First-principles data

Formula & Space group & Method & Result \\
\hline
V3NbNi2 & P4/mmm & SevenNet-l3i5 (machine-learned potential) & unit cell volume (6 atoms) 79.79 Å³ \\
rhombohedral WHfCSi & R3m, #160 & DFT-PBEsol & unit cell volume (hexagonal axes) 168.0 Å³; number of atoms in the cell 12 \\
cubic S₇F₄₈As & Im3̄m, #229 & rev-vdW-DF2 & unit cell volume 1649 Å³; number of formula units Z 2; volume per atom 14.72 Å³ \\
orthorhombic NbTiSi₄ & F222, #22 & PET-MAD-S 1.6 (machine-learned potential) & unit cell volume 341.1 Å³; number of formula units Z 4 \\
tetragonal In₂PSb & I4̄2d, #122 & hybrid DFT (HSE06) & unit cell volume 479.7 Å³; number of formula units Z 4 \\
Ti17Ta3PtAu11C16 & P3m1 & DFT (r2SCAN) & unit cell volume (Z = 1) 614.4 Å³ \\
β-BBO (BaB₂O₄) & - & PET-OMat-S (machine-learned potential) & unit cell volume (hexagonal axes, 126 atoms) 1815 Å³ \\
tetragonal Sn₂RhNiLa & P4/nmm, #129 & r2SCAN+rVV10 & unit cell volume (Z = 2) 206.1 Å³ \\
monoclinic W₂As₃ & C2/m, #12 & DFT (r2SCAN) & unit cell volume 349.6 Å³; number of atoms in the cell 20 \\
monoclinic WO₂ & - & rev-vdW-DF2 & unit cell volume (12 atoms) 134.4 Å³ \\
orthorhombic CoZrHf₂ & Cmc2₁, #36 & HSE12s & unit cell volume (16 atoms) 315.8 Å³; volume per atom 19.74 Å³ \\
monoclinic VCs₂Br₄F₂ & C2/m, #12 & r2SCAN+U+rVV10 & unit cell volume 524.0 Å³; number of formula units Z 2 \\
orthorhombic GaBe₂HgCuTe₅ & C222₁, #20 & r2SCAN+rVV10 & unit cell volume 1062 Å³; number of formula units Z 4; volume per atom 26.55 Å³ \\
HP1-SiS₂ & - & PET-OMat-S+D3(BJ) (machine-learned potential) & unit cell volume 267.2 Å³; number of atoms in the cell 12 \\
orthorhombic Al₂GaP₃ & Pmn2₁, #31 & DFT-PBEsol & unit cell volume 244.3 Å³; number of formula units Z 2; volume per atom 20.36 Å³ \\
Cu2Se & Pn-3m & DFT (r2SCAN) & unit cell volume (6 atoms) 138.7 Å³ \\
BaPbS2O8 & Pmc21 & DFT-PBE & unit cell volume 352.4 Å³; number of atoms in the cell 24 \\
Rh2AlB2 & I4/mmm & DFT (r2SCAN) & unit cell volume 109.8 Å³; number of atoms in the cell 10 \\
NbAl2 & P2/m & PET-MAD-S 1.6 (machine-learned potential) & unit cell volume 98.86 Å³; number of atoms in the cell 6; volume per atom 16.48 Å³ \\
trigonal AlSiAs & P3m1, #156 & DFT (r2SCAN) & unit cell volume (6 atoms) 132.5 Å³; volume per atom 22.08 Å³ \\
rhombohedral La₄NaAs₂Te₃ & R3̄m, #166 & DFT (r2SCAN) & unit cell volume (hexagonal axes, Z = 3) 974.1 Å³ \\
orthorhombic CaSr₃Ba₂ & Amm2, #38 & PET-OMAD-S (machine-learned potential) & unit cell volume 625.6 Å³; number of atoms in the cell 12 \\
tetragonal PdFe₃ & P4/mmm, #123 & DFT (r2SCAN) & unit cell volume 102.3 Å³; number of formula units Z 2 \\
trigonal Zn₂CdSb₂ & P3̄m1, #164 & DFT (r2SCAN) & unit cell volume (5 atoms) 120.6 Å³; volume per atom 24.11 Å³ \\